Calculated properties

K$_{2}$CeUN$_{4}$ (P2/m, monoclinic) | r2SCAN | energy separation between the two highest valence bands 0.40 eV
Ba$_{2}$In$_{3}$Sn$_{2}$ (C2/m, monoclinic) | r2SCAN | ε″ (interband, 3 eV) 15 | ε″ (interband, 5 eV) 4.5
Hf$_{4}$AlCN$_{4}$ (I4mm, tetragonal), same cell size and shape as Hf$_{4}$CrCN$_{4}$ | r2SCAN | mean NN distance 2.150 Å | ⟨d$_{NN}$⟩ (Al site, 6-fold coordination) 2.173 Å
Ti$_{6}$TaIn (R$\bar{3}$m, rhombohedral) | r2SCAN | E$_{form}$ -0.06 eV atom⁻¹